DFT results

- Pr₉Ga₄ in I4/m, no. 87: r2SCAN nearest-neighbour Pr–Ga distance 3.04 Å
- ScMg₄ in R-3m, no. 166: r2SCAN d_NN(Mg–Mg) 3.19 Å, d_NN(Sc–Sc) 3.19 Å
- K₂AuTeO₆ in C2/m, no. 12: r2SCAN nearest-neighbour Te–O distance 1.85 Å, nearest-neighbour Au–O distance 1.96 Å, nearest-neighbour K–O distance 2.62 Å
- LaNiCuIn₂ in P4/nmm, no. 129: r2SCAN nearest-neighbour Ni–In distance 2.49 Å, nearest-neighbour Cu–In distance 2.63 Å, nearest-neighbour La–Cu distance 3.32 Å
- GaSiPS in P3m1: r2SCAN+rVV10 nearest-neighbour Si–P distance 2.28 Å, nearest-neighbour Ga–S distance 2.32 Å
- YAm4O9 in Imm2: r2SCAN nearest-neighbour Y–O distance 2.22 Å, nearest-neighbour Am–O distance 2.23 Å
- Nd2Zr2O7 in Fd-3m: r2SCAN nearest-neighbour Zr–O distance 2.10 Å, nearest-neighbour Nd–O distance 2.32 Å
- Y₂Pt₂BiSb in Pm, no. 6: r2SCAN nearest-neighbour Pt–Sb distance 2.82 Å, nearest-neighbour Y–Pt distance 2.82 Å, nearest-neighbour Pt–Bi distance 2.88 Å
- SrCa₃ in C2/m, no. 12: r2SCAN d_NN(Ca–Ca) 3.97 Å, nearest-neighbour Sr–Ca distance 4.01 Å
- SrCaAgAu in Amm2, no. 38: r2SCAN nearest-neighbour Ag–Au distance 2.87 Å, nearest-neighbour Ca–Ag distance 3.18 Å, nearest-neighbour Sr–Au distance 3.21 Å
- TaFe₄Al in F-43m, no. 216: r2SCAN d_NN(Fe–Fe) 2.38 Å, nearest-neighbour Fe–Al distance 2.80 Å, nearest-neighbour Ta–Fe distance 2.80 Å
- Zn₂SnTe₄ in P-42m, no. 111: r2SCAN+rVV10 nearest-neighbour Zn–Te distance 2.65 Å, nearest-neighbour Sn–Te distance 2.78 Å
- Zr₂RhB₆ in Pbam, no. 55: r2SCAN d_NN(B–B) 1.70 Å, nearest-neighbour Rh–B distance 2.29 Å, nearest-neighbour Zr–B distance 2.49 Å
- LaCuIn in P-62m, no. 189: r2SCAN nearest-neighbour Cu–In distance 2.80 Å, nearest-neighbour La–Cu distance 3.11 Å
- La4AgAuN in Cmcm: r2SCAN nearest-neighbour La–N distance 2.55 Å, nearest-neighbour La–Au distance 2.93 Å, nearest-neighbour La–Ag distance 2.96 Å
- Ca₂PdPt₂ in C2/c, no. 15: r2SCAN d_NN(Pt–Pt) 2.63 Å, nearest-neighbour Pd–Pt distance 2.65 Å, nearest-neighbour Ca–Pt distance 2.93 Å
- Sc₂TaRu₃ in Cmmm, no. 65: r2SCAN nearest-neighbour Ta–Ru distance 2.66 Å, nearest-neighbour Sc–Ru distance 2.76 Å
- Ba2CeUSe6 in P21/c: r2SCAN+rVV10 nearest-neighbour U–Se distance 2.73 Å, nearest-neighbour Ce–Se distance 2.90 Å, nearest-neighbour Ba–Se distance 3.26 Å
- SrMgAu in P4/nmm: r2SCAN nearest-neighbour Mg–Au distance 2.81 Å, nearest-neighbour Sr–Au distance 3.37 Å
- ZrTa2 in P63/mmc: r2SCAN d_NN(Ta–Ta) 2.72 Å, nearest-neighbour Zr–Ta distance 3.21 Å
- K₂InNpCl₆ in C2/m, no. 12: r2SCAN+U nearest-neighbour Np–Cl distance 2.75 Å, nearest-neighbour In–Cl distance 3.10 Å, nearest-neighbour K–Cl distance 3.13 Å
- CsK3I4 in P2/c: r2SCAN+rVV10 nearest-neighbour K–I distance 3.44 Å, nearest-neighbour Cs–I distance 3.72 Å
- TbNi₂Si₂ in I4/mmm, no. 139: r2SCAN nearest-neighbour Ni–Si distance 2.29 Å, nearest-neighbour Tb–Si distance 3.05 Å
- BaCuZn₂ in R-3m, no. 166: r2SCAN nearest-neighbour Cu–Zn distance 2.52 Å, nearest-neighbour Ba–Zn distance 3.32 Å